Calculations on B4As3P (P-43m, cubic) (temperature: 300) with HSE06 yield a lattice thermal conductivity along c at 300 K by the Boltzmann equation in HSE06 of 442.00 W/(m K).